Calculated properties

hybrid DFT (HSE06) run on (110)-oriented MgZnSi2As4 surface [I-4, tetragonal], terminated by MgSiAs2 over As, from the bulk band edges finished: VBM depth below vacuum = 5.31 eV
hybrid DFT (HSE06) run on (100)-oriented CaCuP2O7 surface [P2_1/c, monoclinic], terminated by Ca over O, from the bulk band edges finished: VBM depth below vacuum = 6.68 eV
hybrid DFT (HSE06) run on PbZnSe2 [P6_3mc, hexagonal], 2D sheet, 1 layer (remark: doubtful) finished: VBM depth below vacuum = 3.32 eV
DFT (r2SCAN) run on (010)-oriented CsNa2F3 surface [Immm, orthorhombic], 6.9 Å film finished: VBM depth below vacuum = 6.19 eV